DFT results

When a substitutional Li impurity at the Ca site in CaSc₂TiO₆ in R3 is calculated with r2SCAN with HSE06 band edges, the ZPL position for electron capture by a center of charge 0 is 4.19 eV, the Franck-Condon shift dFC for capture of an electron by a center of charge 0 is 1.30 eV, the average phonon energy ⟨ħω⟩ for electron trapping at a defect of charge 0 is 57 meV, the lower bound on the Huang–Rhys factor S for electron capture in charge state 0 is 22.7, the configuration-coordinate crossing-point barrier for electron capture by the 0 charge state is 1.61 eV and the free-to-bound emission peak (radiative electron capture, initial q = 0) is 2.89 eV. When LaZrNO2 in Pmma is calculated with r2SCAN, the ΔHf is -2.98 eV per atom. When Ti₃In in I4/mmm (uniaxial strain ∥ [001]: +2%, transverse dimensions constant) is calculated with rSCAN, the DOS near EF (about ±0.2 eV) is 0.831 states/eV per atom and the Fermi velocity averaged over the Fermi surface is 2.694 10⁵ m/s. We ran r2SCAN+rVV10 on melt-quenched amorphous Y₁₇.₁Hf₉.₈Ta₈O₆₅.₂ (remark: a learned potential made the glass) and found that its electronic dielectric constant is 4.15 and its static permittivity εs is 20.6. When CH₃O₃PSn in P2₁/c is calculated with r2SCAN+rVV10, the exfoliation energy (E_exf) is 12.7 meV Å⁻², the energy per atom required to isolate a layer from the bulk is 21 meV atom⁻¹, the ionization potential of the 2D sheet is 5.82 eV and the monolayer EA is 1.59 eV. We ran r2SCAN on YMg₂Rh₃ in P3̄m1 and found that its width of the hyperbolic frequency range is 0.00 eV and its avg. Im ε_inter for λ from 800 to 2500 nm is 34. When Ga₃AlN₄ in I4̄2m (under uniaxial strain of -1.5% in the [001] direction) is calculated with CHGNet 0.3.0 (machine-learned potential), the cell volume per atom is 11.4 Å³/atom. We ran r2SCAN+U on Be₃Mn₄Ge₃O₁₂S in P4̄3n (T/K = 300) and found that its frequency at which the normalised accumulated lattice thermal conductivity for 100 nm crystallites reaches 50% is 69 1/cm and its frequency at which the normalised accumulated lattice thermal conductivity for 100 nm crystallites reaches 90% is 157 1/cm. We ran HSE06 on C₇H₆BNO₃ in P2₁/c and found that its calculated energy gap is 4.45 eV. We ran r2SCAN on Ta₂Sn in I4/mmm and found that its lowest optical-branch frequency at the BZ center (negative for an imaginary mode) is 154.1 1/cm, its ab-plane electron-phonon resistivity at 300 K is 20.57 micro-ohm cm, its c-axis electron-phonon resistivity at 300 K is 16.64 micro-ohm cm, its λep is 0.306 and its electron MFP at 300 K is 9.516 nm. We ran r2SCAN on YMg11Au in C2/m and found that its elastic stiffness C11 is 94.2 GPa, its elastic stiffness C12 is 22.1 GPa, its elastic stiffness C13 is 24.1 GPa, its elastic stiffness C22 is 86.1 GPa, its elastic stiffness C23 is 34.2 GPa and its elastic stiffness C33 is 85.3 GPa. When a neutral Al vacancy in Mn3Al5 in I4/mmm (site 2b at 0 0 0.5, Al-rich) is calculated with r2SCAN, the energy of formation is 1.11 eV. We ran r2SCAN shifted to the HSE06 gap on Ga₂SeS₂ in Imm2 and found that its calculated excess of the optical onset over the energy gap is 0.54 eV, its direct absorption onset at α = 10 μm⁻¹ is 3.94 eV, its direct optical absorption coefficient α at λ = 589 nm is 0.83 per μm and its ideal PCE at 0.5 μm absorber thickness (direct transitions only) is 15.0 %. When Ra₂GdBiO₆ in R3̄ is calculated with r2SCAN shifted to the HSE06 gap, the direct absorption onset at α = 10 μm⁻¹ is 4.18 eV, the direct optical absorption coefficient α at λ = 589 nm is 0.00 per μm and the ideal PCE at 0.5 μm absorber thickness (direct transitions only) is 0.2 %. When Sc₆N₅ in C2/m is calculated with r2SCAN, the ε″ (interband, 0.5 eV) is 11, the ε″ (interband, 0.75 eV) is 9.3, the ε″ (interband, 1 eV) is 10, the ε″ (interband, 1.25 eV) is 7.7, the ε″ (interband, 1.5 eV) is 5.8 and the ε″ (interband, 2 eV) is 4.4. When the 121Sb Mössbauer resonance in Rb₃SbSe₄ in Pnma is calculated with r2SCAN+rVV10, the δIS (Sb, rel. to InSb) is 1.77 mm/s, the nuclear quadrupole coupling constant of antimony is 1.53 mm/s, the Vzz at the Sb nucleus is -3.50 ×10²¹ V/m² and the asymmetry parameter of the electric field gradient at Sb is 0.87.